First-principles data

Calculations on HfZrMn4 (F-43m) with PET-OMat-S (machine-learned potential) (remark: doubtful: the differences between the cells may be largely numerical noise or rounding; without LO-TO splitting) yield a highest zone-center phonon of 310 cm-1.
With r²SCAN, we obtain for Mg4Pd2Ga3 (C2/m) a formation energy of -0.44 eV/atom.